First-principles data

When monoclinic C9H13ClCuN2O3 [P21] is calculated with r2SCAN+rVV10, the average partial charge on nitrogen by Bader partitioning is -1.32 e, the average partial charge on hydrogen by Bader partitioning is 0.20 e, the average partial charge on copper by Bader partitioning is 1.09 e, the average partial charge on carbon by Bader partitioning is 0.37 e, the average partial charge on oxygen by Bader partitioning is -1.24 e and the average partial charge on chlorine by Bader partitioning is -0.67 e.
When trigonal calcium copper sulfide CaCu2S2 [P-3m1] is calculated with r²SCAN, the elastic constant C11 is 150 GPa, the elastic constant C12 is 52.0 GPa, the elastic constant C13 is 48.8 GPa, the elastic constant C33 is 152 GPa, the elastic constant C44 is 26.1 GPa and the elastic constant C14 is 7.5 GPa.
When Zn4Sb2IBr [I-4] is calculated with HSE, the calculated minimum direct band gap is 1.916 eV.
When monoclinic Cs2GaBSe4 [C2] is calculated with r2SCAN+rVV10, the calculated Eg (direct) is 2.94 eV.
We ran r²SCAN on the (100) surface of rutile ZnF2 [P42/mnm] (ending in F over Zn) and found that its surface energy per unit area is 0.7 J m⁻².
We ran r²SCAN on orthorhombic B19 nitinol and found that its formation energy from the elements is -0.4 eV/atom. When TiNi (phase not stated) is measured, the formation enthalpy is -67.8 kJ/mol (298 K).
When Chevrel-phase Mo3S4 (for T = 300 K) is calculated with r²SCAN, the frequency below which phonons contribute 50% of κL is 48 cm⁻¹ and the frequency below which phonons contribute 90% of κL is 114 cm⁻¹.
We ran r2SCAN+rVV10 on P21/c HfO2(11-1) on C2/c Y2SiO5(10-1) and found that its work of separation is 1.65 J m⁻², its shortest distance across the interface is 2.05 angstrom and its interface dipole is 0.360 eV.
We ran r²SCAN on tetragonal CmPo2O5Br [I4/mmm] and found that its formation energy from the elements is -1.8 eV/atom.
We ran r2SCAN+rVV10 on a KCl(100)/AlGaAs2(100) [zincblende (110)] stack and found that its work of separation is 0.271 J m⁻², its shortest distance across the interface is 2.27 angstrom and its interface dipole is -1.08 eV.
We ran r²SCAN on tetragonal intermetallic TaNi8 [I4/mmm] and found that its shear modulus is 95.6 GPa, its modulus of elasticity in tension is 252 GPa, its negative ratio of transverse to axial strain is 0.32, its calculated density is 10.8 g cm⁻³, its bulk modulus −V(∂P/∂V) is 228 GPa and its universal anisotropy index A^U is 0.95.
We ran r2SCAN+rVV10 on UAt4 [C2/m] and found that its calculated Eg (direct) is 0.71 eV and its calculated band-gap energy (incl. SOC) is 0.43 eV.
We ran r2SCAN+rVV10, against HSE06's band edges on interstitial Ni in α-gallium telluride and found that its donor ionization energy is 1.65 eV, its acceptor ionisation energy (EA − EV) is 1.47 eV and its trap depth of the deepest defect level, relative to the nearest band edge is 0.21 eV.
We ran r²SCAN on trigonal strontium rhodium iridium phosphide SrRhIrP2 [P3221] and found that its electron density-of-states effective mass is 3.0 m₀, its effective DOS Nc (T = 300 K) is 1.3e+20 cm⁻³, its CB1–CB2 separation is 0.01 eV, its hole effective mass mp* is 0.85 m₀, its valence-band density-of-states effective mass is 2.8 m₀ and its effective DOS Nv (T = 300 K) is 1.1e+20 cm⁻³.
When interstitial H in stannite copper cadmium germanium selenide [I-42m] (under the most favorable growth conditions for the defect) is calculated with r2SCAN with HSE06 band edges, the E_form (EF at midgap) is 1.51 eV.
We ran r2SCAN+rVV10 on orthorhombic potassium copper chloride KCu2Cl4 [Fddd] and found that its magnetization M is 0.1 Bohr magnetons per atom.